Calculated properties

r2SCAN+rVV10 run on Sc6BiSb2Te3 (C2/m) finished: unsigned quadrupole coupling constant (QCC) of Sb = 6.51 MHz, highest nuclear quadrupole resonance frequency of antimony = 1.89 MHz
r²SCAN run on Rb2SrCu3F12 (C2/m) finished: unsigned quadrupole coupling constant (QCC) of Sr = 60.0 MHz, highest nuclear quadrupole resonance frequency of strontium = 9.94 MHz
r²SCAN run on Sr2GeAsN (P21/m) finished: unsigned quadrupole coupling constant (QCC) of As = 103 MHz, highest nuclear quadrupole resonance frequency of arsenic = 54.6 MHz, principal component of the electric field gradient at the nitrogen site = 2.84 ×10²¹ V/m², quadrupole asymmetry parameter for nitrogen = 0.26, unsigned quadrupole coupling constant (QCC) of N = 1.41 MHz, highest nuclear quadrupole resonance frequency of nitrogen = 1.14 MHz
r2SCAN+rVV10 run on Sr2MgP2 (Ibam) finished: unsigned quadrupole coupling constant (QCC) of Mg = 2.82 MHz, highest nuclear quadrupole resonance frequency of magnesium = 0.835 MHz, principal component of the electric field gradient at the phosphorus site = 1.37 ×10²¹ V/m², quadrupole asymmetry parameter for phosphorus = 0.93
r2SCAN+rVV10 run on C4H8F4MoN2O4Zn (P3121) finished: unsigned quadrupole coupling constant (QCC) of Mo = 5.33 MHz, highest nuclear quadrupole resonance frequency of molybdenum = 1.41 MHz
r²SCAN run on Rb2KRhF6 (I4/m) finished: unsigned quadrupole coupling constant (QCC) of K = 0.296 MHz, highest nuclear quadrupole resonance frequency of potassium = 0.148 MHz, principal component of the electric field gradient at the rhodium site = 0.38 ×10²¹ V/m², quadrupole asymmetry parameter for rhodium = 0.00
r2SCAN+rVV10 run on C24H16Cl4I2N4O4Ru2 (P-1) finished: unsigned quadrupole coupling constant (QCC) of I = 2064 MHz, highest nuclear quadrupole resonance frequency of iodine = 619 MHz
r²SCAN run on SrHfRh2 (P4/mmm) finished: unsigned quadrupole coupling constant (QCC) of Hf = 246 MHz, highest nuclear quadrupole resonance frequency of hafnium = 52.7 MHz, principal component of the electric field gradient at the rhodium site = 0.52 ×10²¹ V/m², quadrupole asymmetry parameter for rhodium = 0.00
r²SCAN run on InRuF6 (R-3) finished: unsigned quadrupole coupling constant (QCC) of Ru = 229 MHz, highest nuclear quadrupole resonance frequency of ruthenium = 68.6 MHz, principal component of the electric field gradient at the fluorine site = 14.3 ×10²¹ V/m², quadrupole asymmetry parameter for fluorine = 0.23
r2SCAN+U run on CuHfF6 (I4/mmm) finished: unsigned quadrupole coupling constant (QCC) of Hf = 1025 MHz, highest nuclear quadrupole resonance frequency of hafnium = 220 MHz
r²SCAN run on SrSc2In3 (P4/mmm) finished: unsigned quadrupole coupling constant (QCC) of Sc = 4.63 MHz, highest nuclear quadrupole resonance frequency of scandium = 0.993 MHz
r²SCAN run on CsV2TeO8 (P-3) finished: unsigned quadrupole coupling constant (QCC) of V = 1.67 MHz, highest nuclear quadrupole resonance frequency of vanadium = 0.358 MHz, principal component of the electric field gradient at the tellurium site = 0.41 ×10²¹ V/m², quadrupole asymmetry parameter for tellurium = 0.00
r²SCAN run on Gd2Ni2In (Cmmm) finished: unsigned quadrupole coupling constant (QCC) of Ni = 21.3 MHz, highest nuclear quadrupole resonance frequency of nickel = 11.4 MHz, principal component of the electric field gradient at the indium site = -12.4 ×10²¹ V/m², quadrupole asymmetry parameter for indium = 0.22, unsigned quadrupole coupling constant (QCC) of In = 231 MHz, highest nuclear quadrupole resonance frequency of indium = 38.4 MHz
r²SCAN run on Mg14NiGa (Amm2) finished: unsigned quadrupole coupling constant (QCC) of Ga = 8.15 MHz, highest nuclear quadrupole resonance frequency of gallium = 4.54 MHz
r²SCAN run on La6Ge2N (P21/c) finished: unsigned quadrupole coupling constant (QCC) of N = 0.235 MHz, highest nuclear quadrupole resonance frequency of nitrogen = 0.212 MHz
r²SCAN run on Cu2AuZn (P4/mmm) finished: unsigned quadrupole coupling constant (QCC) of Zn = 3.53 MHz, highest nuclear quadrupole resonance frequency of zinc = 1.06 MHz
r2SCAN+rVV10 run on C14H14B2CuN2O8S4 (P-1) finished: unsigned quadrupole coupling constant (QCC) of Cu = 16.7 MHz, highest nuclear quadrupole resonance frequency of copper = 8.87 MHz, principal component of the electric field gradient at the boron site = 2.95 ×10²¹ V/m², quadrupole asymmetry parameter for boron = 0.27, unsigned quadrupole coupling constant (QCC) of B = 2.90 MHz, highest nuclear quadrupole resonance frequency of boron = 1.47 MHz
r2SCAN+rVV10 run on C34H42Cl2N2 (P-1) finished: unsigned quadrupole coupling constant (QCC) of Cl = 68.6 MHz, highest nuclear quadrupole resonance frequency of chlorine = 34.4 MHz
r2SCAN+rVV10 run on RbNaPoCl6 (P312) finished: unsigned quadrupole coupling constant (QCC) of Cl = 29.4 MHz, highest nuclear quadrupole resonance frequency of chlorine = 14.8 MHz
r2SCAN+rVV10 run on C16H14Cl2Mo2N6O5 (P-1) finished: unsigned quadrupole coupling constant (QCC) of Cl = 28.0 MHz, highest nuclear quadrupole resonance frequency of chlorine = 14.1 MHz
r²SCAN run on Zr6AlN (R-3) finished: unsigned quadrupole coupling constant (QCC) of Al = 2.91 MHz, highest nuclear quadrupole resonance frequency of aluminum = 0.874 MHz, principal component of the electric field gradient at the nitrogen site = 0.67 ×10²¹ V/m², quadrupole asymmetry parameter for nitrogen = 0.00, unsigned quadrupole coupling constant (QCC) of N = 0.331 MHz, highest nuclear quadrupole resonance frequency of nitrogen = 0.248 MHz
r2SCAN+U run on vanadium borate (P21/m) finished: unsigned quadrupole coupling constant (QCC) of B = 2.79 MHz, highest nuclear quadrupole resonance frequency of boron = 1.40 MHz
r²SCAN run on Li2ZnRhF8 (Cmmm) finished: unsigned quadrupole coupling constant (QCC) of Zn = 30.8 MHz, highest nuclear quadrupole resonance frequency of zinc = 8.86 MHz, principal component of the electric field gradient at the rhodium site = -20.2 ×10²¹ V/m², quadrupole asymmetry parameter for rhodium = 0.37
r2SCAN+rVV10 run on C6H6BrNO2 (P21/c) finished: unsigned quadrupole coupling constant (QCC) of Br = 54.0 MHz, highest nuclear quadrupole resonance frequency of bromine = 27.7 MHz